Simulation summary

DFT-PBEsol gives L10 VRh a bulk modulus B0 of 259 GPa.
DFT (r2SCAN) predicts that Ba₄Zn₃Si₅ (space group P-6m2, no. 187) has a bulk modulus B0 of 47 GPa.